Calculated properties

| crystal | space group | system | method | remark | result |
|---|---|---|---|---|---|
| LiPoO2Br | P21/m | - | DFT (PBEsol) | - | mean atomic volume 18.5 A^3/atom |
| Al2Se3 | Cc | N on Se's site, site 4a at 0.36 0.41 0.12 | r2SCAN with HSE06 band edges | further charges may be stable | unpaired electron count at charge 0 1; unpaired electron count at charge -1 0.00 |
| Mn2BaO3 | Immm, no. 71 | - | r2SCAN+U | - | energy above hull (E_hull) 0.0 meV/atom; ρ 5.75 g/cm^3 |
| PdB2S4O16 | P-1, no. 2 | - | r2SCAN+rVV10 | - | effective electron mass at 11° to the b* axis 43 m_0 |
| CaCuP4O12 | C2/c | - | r2SCAN shifted to the HSE06 gap | - | refractive index at 589 nm nearly normal to the bc plane 1.55; real part of the refractive index for E ∥ b at 589 nm 1.60; n(589 nm) at 4° from c 1.61 |
| TiZrC2 | R-3m, no. 166 | - | r2SCAN meta-GGA | - | magnetization M 0.00 Bohr magnetons per atom |
| In3AlS8 | Cm, no. 8 | - | DFT-LDA | - | calculated energy gap 0.69 eV |
| HgMg2Te3 | Cc, no. 9 | Hg vacancy (V_{Hg}), in the growth regime where the defect forms most readily | r2SCAN+rVV10 with HSE06 band edges | further charges may be stable | E_f(q = +2, E_F = E_VBM) 1.37 eV; E_f(q = +1, E_F = E_VBM) 2.43 eV; E_f(q = 0, E_F = E_VBM) 2.16 eV; E_f(q = -1, E_F = E_VBM) 2.50 eV; E_f(q = -2, E_F = E_VBM) 3.51 eV |
| CuAm2S2O14Te2 | P-1, no. 2 | - | r2SCAN meta-GGA | - | effective density of states for holes at T = 300 K 8.2e+20 per cm³; separation of the two highest valence bands in the VBM spin channel 0.05 eV; energy separation between the spin-up and spin-down valence-band maxima 0.86 eV |
| magnesium zirconate | R-3, no. 148 | - | r2SCAN meta-GGA | - | highest longitudinal-optic (LO) polar mode frequency 738 cm-1 |
| Rb2Bi2(SeO3)3F2 | Cm | electrons | HSE06 with spin–orbit coupling | - | maximum power factor per unit relaxation time (PF/τ) for Seebeck magnitudes ≥ 100 μV/K at 300 K 3.6 ×10¹⁰ W/(m K² s) |
| CoMgGe | P4/nmm, no. 129 | - | DFT (PBEsol) | - | lowest q = 0 optical phonon frequency ν_opt (minus sign if imaginary) 141.9 cm-1 |